Within r2SCAN meta-GGA, MgGe(BO$_3$)$_2$ in R-3 is found to have a BTE-calculated LTC along the a axis at 300 K using r2SCAN of 22.30 W/mK, a κ$_{ph}$(300 K) parallel to b from the Peierls–Boltzmann equation at the r²SCAN level of 22.30 W/mK, a c-axis phonon thermal conductivity κ$_{ph}$ at T = 300 K (Boltzmann transport equation, r²SCAN meta-GGA) of 13.15 W/mK, a thermal-conductivity-weighted median phonon mean free path at 300 K from r2SCAN BTE calculations of 40.8 nm, a Tr(κ$_L$)/3 of the isotopically pure material at 300 K (BTE, r2SCAN functional) of 20.24 W/mK and a τ$_{4ph}$⁻¹/τ$_{tot}$⁻¹ for heat-carrying modes (r2SCAN-BTE, T = 300 K) of 2.9 %.
Within r2SCAN+rVV10, zinc silicate-II is found to have a BTE-calculated LTC along the a axis at 300 K using r2SCAN of 9.70 W/mK, a κ$_{ph}$(300 K) parallel to b from the Peierls–Boltzmann equation at the r²SCAN level of 9.70 W/mK, a c-axis phonon thermal conductivity κ$_{ph}$ at T = 300 K (Boltzmann transport equation, r²SCAN meta-GGA) of 10.63 W/mK, a thermal-conductivity-weighted median phonon mean free path at 300 K from r2SCAN BTE calculations of 70.8 nm, a Tr(κ$_L$)/3 of the isotopically pure material at 300 K (BTE, r2SCAN functional) of 10.25 W/mK and a τ$_{4ph}$⁻¹/τ$_{tot}$⁻¹ for heat-carrying modes (r2SCAN-BTE, T = 300 K) of 7.1 %.